Crystal & Symmetry & Functional & 11 component of the elastic stiffness tensor in Voigt notation [GPa] & 12 component of the elastic stiffness tensor in Voigt notation [GPa] & 13 component of the elastic stiffness tensor in Voigt notation [GPa] & 22 component of the elastic stiffness tensor in Voigt notation [GPa] & 23 component of the elastic stiffness tensor in Voigt notation [GPa] & 33 component of the elastic stiffness tensor in Voigt notation [GPa] \\
\hline
BaMgPdGa2 & Imm2 & r2SCAN & 88.4 & 26.1 & 45.4 & 98.7 & 48.8 & 82.4 \\